Simulation summary

Task: estimate the r2SCAN meta-GGA result for ScTi3Ru4 in Pmmm.
Answer: elastic constant C$_{44}$ 145 GPa, elastic constant C$_{55}$ 82.4 GPa and elastic constant C$_{66}$ 82.4 GPa

Q: What does r2SCAN+rVV10 give for CeSr$_{2}$S$_{4}$ in Pbam?
A: The elastic constant C$_{44}$ is 28.2 GPa, the elastic constant C$_{55}$ is 30.2 GPa and the elastic constant C$_{66}$ is 25.2 GPa.